Calculated properties

NiTiVS4 in Cm by r²SCAN → unit cell volume 228.6 Å³, number of atoms in the cell 14
NiTlCl3 in Pm-3m by PBE0 → unit cell volume (Z = 1) 114.7 Å³
2H-NbLiS2 by PBEsol → unit-cell volume (Z = 2) 123.4 Å³
InBaNH2 in P-6m2 by rev-vdW-DF2 → cell volume V (5 atoms) 110.1 Å³, volume per atom 22.02 Å³
Pt3Cu2K2S8 in C2/m by r²SCAN → unit cell volume (Z = 2) 668.4 Å³
LaFrO2 in R-3m by r²SCAN → unit cell volume (hexagonal axes, Z = 3) 263.0 Å³
Ba3La4Bi6 in R3 by PBE → unit cell volume (hexagonal axes, Z = 3) 1579 Å³, volume per atom 40.48 Å³
AlKS2 in Ama2 by WC → unit-cell volume 470.5 Å³, number of atoms in the cell 16, volume per atom 29.41 Å³
CdMnVO5 in Pbam by r²SCAN → volume of the unit cell (32 atoms) 360.6 Å³, volume per atom 11.27 Å³
C2H6Se6 in P21/c by r2SCAN+D3(BJ)-ATM → unit cell volume (28 atoms) 527.7 Å³
InPS3 in Immm by PBEsol → volume of the unit cell (20 atoms) 452.6 Å³, volume per atom 22.63 Å³
RhZnSi2 in P4/nmm by PBEsol → unit-cell volume (Z = 2) 114.6 Å³, volume per atom 14.33 Å³
ordered MgSn0.5Ge0.5P2 in I-4 by r²SCAN → cell volume 376.5 Å³, number of atoms in the cell 16
Ca8Ga12O27 in Cmm2 by HSE06 → volume of the unit cell 1490 Å³, number of formula units Z 2
bcc molybdenum by r2SCAN+D3(BJ) → volume of the unit cell 30.85 Å³, number of atoms in the cell 2
Cr3NbC4 in Pm-3m by PBEsol → unit cell volume (Z = 1) 73.36 Å³, volume per atom 9.170 Å³
NiSr2I in P21/m by PET-OMat-S (machine-learned potential) → cell volume (Z = 2) 270.5 Å³, volume per atom 33.82 Å³
Si3As4 in Fd-3m by MACE-MPA-0 (machine-learned potential) → unit cell volume 1147 Å³, number of formula units Z 8
C54-titanium disilicide by BEEF-vdW → unit cell volume 337.0 Å³, number of formula units Z 8
Li in Im-3m by rSCAN → cell volume (2 atoms) 42.52 Å³
BaAs2O6 in C2/c by HSE06 → unit cell volume 515.0 Å³, number of formula units Z 4
GaYI2Cl2 in P-1 by BEEF-vdW → unit cell volume (Z = 2) 470.1 Å³, volume per atom 39.18 Å³
Al8P3As4Sb in Pm by GFN1-xTB (tight binding) → unit cell volume 349.9 Å³, number of formula units Z 1
Ca7N in C2/m by r2SCAN+rVV10 → unit-cell volume (16 atoms) 546.1 Å³